Simulation summary

- In2O [Pn-3m, no. 224]: DFT (r2SCAN) volume of the conventional unit cell 127.5 Å³, number of formula units Z 2